Computed values

1. LiNiF<sub>6</sub> (R-3): r2SCAN+U+rVV10 cell volume V (hexagonal axes) 241.9 Å³, number of atoms in the cell 24
2. perovskite barium tin oxide: HSEsol unit cell volume (5 atoms) 68.30 Å³
3. In<sub>4</sub>PbBi<sub>4</sub> (P3m1): r²SCAN unit-cell volume (18 atoms) 701.3 Å³
4. CaCdO<sub>2</sub> (Fd-3m): HSE unit cell volume 853.8 Å³, number of atoms in the cell 64
5. AgCuCdSnSe<sub>4</sub> (I-4): HSE cell volume 424.0 Å³, number of formula units Z 2
6. CuSbAsTe (R-3m): r2SCAN+rVV10 volume of the conventional unit cell (hexagonal axes) 621.6 Å³, number of formula units Z 6
7. Ti<sub>3</sub>NiCu<sub>8</sub> (P-3m1): HSEsol unit-cell volume 150.1 Å³, number of atoms in the cell 12
8. TiMo<sub>3</sub>CN<sub>3</sub> (P3m1): r²SCAN unit cell volume 80.30 Å³, number of formula units Z 1